r²SCAN+rVV10 with HSE06 band edges predicts that a film of ferroelectric orthorhombic HfO2(110) on cubic CdS(110) has a valence band offset ΔEv (positive if lower in CdS) of -1.39 eV and a conduction band offset ΔEc (positive if lower in CdS) of 2.54 eV.
r²SCAN+rVV10 with HSE06 band edges predicts that a film of BiInO3(010) on BaBiO3(10-1) has a valence band offset ΔEv (positive if lower in BaBiO3) of -0.844 eV and a conduction band offset ΔEc (positive if lower in BaBiO3) of 2.41 eV.
r²SCAN+rVV10 with HSE06 band edges gives a film of KPrTe2(10-14) on PbS(100) (remark: 4f levels left out) a valence band offset ΔEv (positive if lower in PbS) of -0.135 eV and a conduction band offset ΔEc (positive if lower in PbS) of 1.02 eV.
r²SCAN+rVV10 with dielectric-dependent hybrid r²SCAN band edges gives Pnma CaSnO3(010) on Pm-3m SrTiO3(100) (remark: this method missed its lab check) a valence band offset ΔEv (positive if lower in SrTiO3) of -1.11 eV and a conduction band offset ΔEc (positive if lower in SrTiO3) of 0.58 eV.
r²SCAN+rVV10 with HSE06 band edges predicts that a film of MgGeP2(001) on ZnSnP2(100) (remark: not checked against measurements) has a valence band offset ΔEv (positive if lower in ZnSnP2) of -0.30 eV and a conduction band offset ΔEc (positive if lower in ZnSnP2) of 0.07 eV.
r²SCAN+rVV10 with HSE06 band edges gives P4/nmm CaHCl(001) on C2/c K2PaF7(11-1) a valence band offset ΔEv (positive if lower in K2PaF7) of 3.01 eV and a conduction band offset ΔEc (positive if lower in K2PaF7) of 2.01 eV.
r²SCAN+rVV10 with HSE06 band edges gives a film of Ca2PI(0001) on SnS2(0001) a valence band offset ΔEv (positive if lower in SnS2) of 1.71 eV and a conduction band offset ΔEc (positive if lower in SnS2) of 1.76 eV.
r²SCAN+rVV10 with HSE06 band edges predicts that a film of La2SiO5(10-1) on cubic ZrO2(110) has a valence band offset ΔEv (positive if lower in ZrO2) of -0.0657 eV and a conduction band offset ΔEc (positive if lower in ZrO2) of 1.18 eV.
HSE06 hybrid DFT gives P63mc CdS(11-20) on I-42d CuInS2(101) (remark: this method missed its lab check) a valence band offset ΔEv (positive if lower in CuInS2) of -1.08 eV and a conduction band offset ΔEc (positive if lower in CuInS2) of -0.08 eV. When the interface of CdS with CuInS2 is measured, the valence band offset is 0.6 eV (in size, core-level XPS).
r²SCAN+rVV10 with HSE06 band edges predicts that C2/c Ba2ZnO3(001) on F-43m VFeSb(100) has a valence band offset ΔEv (positive if lower in VFeSb) of -2.46 eV and a conduction band offset ΔEc (positive if lower in VFeSb) of 0.56 eV.
r²SCAN+rVV10 with HSE06 band edges gives Cmc21 K2Se3(100) on F-43m CdSe(110) a valence band offset ΔEv (positive if lower in CdSe) of -0.11 eV and a conduction band offset ΔEc (positive if lower in CdSe) of -0.02 eV.
r²SCAN+rVV10 with HSE06 band edges gives a film of InSb(110) on CaTiO3(001) a valence band offset ΔEv (positive if lower in CaTiO3) of 3.40 eV and a conduction band offset ΔEc (positive if lower in CaTiO3) of -0.311 eV.
r²SCAN+rVV10 with HSE06 band edges predicts that a film of cubic CdSe(110) on AgAlTe2(110) (remark: not checked against measurements) has a valence band offset ΔEv (positive if lower in AgAlTe2) of -0.67 eV and a conduction band offset ΔEc (positive if lower in AgAlTe2) of -1.24 eV.
r²SCAN+rVV10 with HSE06 band edges predicts that a film of Mg2Sn(111) on rhombohedral InSe(0001) has a valence band offset ΔEv (positive if lower in InSe) of 1.59 eV and a conduction band offset ΔEc (positive if lower in InSe) of 0.51 eV.
r²SCAN+rVV10 with HSE06 band edges predicts that I41/a BaMoO4(001) on F-43m CdS(100) has a valence band offset ΔEv (positive if lower in CdS) of -2.30 eV and a conduction band offset ΔEc (positive if lower in CdS) of 1.11 eV.
r²SCAN+rVV10 with HSE06 band edges gives P-4m2 AlInAs2(100) [zincblende (110)] on F-43m InP(110) (remark: not checked against measurements) a valence band offset ΔEv (positive if lower in InP) of 0.26 eV and a conduction band offset ΔEc (positive if lower in InP) of 0.27 eV.
r²SCAN+rVV10 with HSE06 band edges gives a film of InGaP2(112) [zincblende (110)] on AlInAs2(112) [zincblende (110)], coincidence cell 2 (remark: not checked against measurements) a valence band offset ΔEv (positive if lower in AlInAs2) of -0.22 eV and a conduction band offset ΔEc (positive if lower in AlInAs2) of 0.16 eV.
r²SCAN+rVV10 with HSE06 band edges gives a film of SmSF(001) on Ge(100) (remark: 4f levels left out) a valence band offset ΔEv (positive if lower in Ge) of -2.62 eV and a conduction band offset ΔEc (positive if lower in Ge) of -1.26 eV.
r²SCAN+rVV10 with HSE06 band edges gives I-42d CdSnP2(100) on C2/c Ba2ZnO3(001) a valence band offset ΔEv (positive if lower in Ba2ZnO3) of 2.64 eV and a conduction band offset ΔEc (positive if lower in Ba2ZnO3) of -0.63 eV.
r²SCAN+rVV10 gives a film of Ga2AsP(100) [zincblende (110)] on AlInP2(100) [zincblende (110)] (remark: not checked against measurements) a valence band offset ΔEv (positive if lower in AlInP2) of 0.42 eV and a conduction band offset ΔEc (positive if lower in AlInP2) of 0.00 eV.
r²SCAN+rVV10 with HSE06 band edges gives a film of In2Si2O7(010) on HgCdTe2(100) [zincblende (110)] a valence band offset ΔEv (positive if lower in HgCdTe2) of -2.94 eV and a conduction band offset ΔEc (positive if lower in HgCdTe2) of 1.41 eV.
r²SCAN+rVV10 with HSE06 band edges gives I-42m Cu2WS4(001) on Fm-3m LiF(100) a valence band offset ΔEv (positive if lower in LiF) of 3.00 eV and a conduction band offset ΔEc (positive if lower in LiF) of -6.54 eV.
HSE06 hybrid DFT gives a film of MgGeAs2(100) on MgGeP2(001), coincidence cell 4 (remark: not checked against measurements) a valence band offset ΔEv (positive if lower in MgGeP2) of 0.29 eV and a conduction band offset ΔEc (positive if lower in MgGeP2) of -0.27 eV.
r²SCAN+rVV10 with HSE06 band edges gives C2/c CaAl4O7(11-1) on I4/mmm Bi2O2Se(103) a valence band offset ΔEv (positive if lower in Bi2O2Se) of -2.29 eV.
r²SCAN+rVV10 with HSE06 band edges gives a film of cubic CdSe(110) on cubic GaN(110) a valence band offset ΔEv (positive if lower in GaN) of 0.489 eV and a conduction band offset ΔEc (positive if lower in GaN) of -1.12 eV.
r²SCAN+rVV10 with HSE06 band edges predicts that F-43m TiNiSn(110) on Fm-3m Li2Te(111) has a valence band offset ΔEv (positive if lower in Li2Te) of 1.49 eV and a conduction band offset ΔEc (positive if lower in Li2Te) of -0.83 eV.
r²SCAN+rVV10 with HSE06 band edges gives a film of BiOI(001) on NaInS2(10-14) a valence band offset ΔEv (positive if lower in NaInS2) of -1.07 eV and a conduction band offset ΔEc (positive if lower in NaInS2) of -1.86 eV.
r²SCAN+rVV10 with HSE06 band edges gives Amm2 KNbO3(010) on P21/c Pb2O3(100) a valence band offset ΔEv (positive if lower in Pb2O3) of -1.70 eV and a conduction band offset ΔEc (positive if lower in Pb2O3) of -0.39 eV.
r²SCAN+rVV10 with HSE06 band edges gives I41/amd ScPO4(100) on P63/mmc CuScO2(10-10) a valence band offset ΔEv (positive if lower in CuScO2) of -4.03 eV and a conduction band offset ΔEc (positive if lower in CuScO2) of -0.97 eV.
r²SCAN+rVV10 with HSE06 band edges gives a film of LiBr(100) on cubic SrZrO3(100) a valence band offset ΔEv (positive if lower in SrZrO3) of 0.0610 eV and a conduction band offset ΔEc (positive if lower in SrZrO3) of 1.35 eV.
r²SCAN+rVV10 with dielectric-dependent hybrid r²SCAN band edges gives a film of cubic CdS(110) on Ge(110), coincidence cell 3 (remark: this method missed its lab check) a valence band offset ΔEv (positive if lower in Ge) of -2.39 eV and a conduction band offset ΔEc (positive if lower in Ge) of -0.40 eV. In experiments on the interface of Ge with CdS, the valence band offset is 1.75 eV (Ge's edge is the higher, (10-10) face, no intralayer, Ge overlayer on CdS, photoemission) and the conduction band offset is 0 eV (in size, amorphous Ge on cleaved CdS, photoemission).
r²SCAN+rVV10 with HSE06 band edges gives a film of PbSe(110) on FeP2(010), coincidence cell 2 a valence band offset ΔEv (positive if lower in FeP2) of 0.738 eV and a conduction band offset ΔEc (positive if lower in FeP2) of -0.565 eV.